Simulation summary

Formula & Symmetry & Functional & r2SCAN frequency of the lowest optical mode at Γ (negative values denote imaginary frequencies) [cm^-1] & r2SCAN maximum zone-center phonon frequency without the nonanalytic correction [cm^-1] & r2SCAN minimum phonon frequency ω_min over cell-doubling modes (< 0 if imaginary) [cm^-1] & Softest unstable phonon frequency calculated with the r2SCAN functional (negative, or 0 if there is none) [cm^-1] & Highest r2SCAN phonon frequency [cm^-1] & ⟨ω_ph⟩ (r2SCAN) [cm^-1] \\
\hline
Ga4RhLaGe2 & P4/mmm & r²SCAN, harmonic & 41 & 265 & 34 & 0 & 268 & 140 \\
Be3Ru9O4 & P3m1 & r²SCAN, harmonic & 46 & 956 & 21 & 0 & 1017 & 370 \\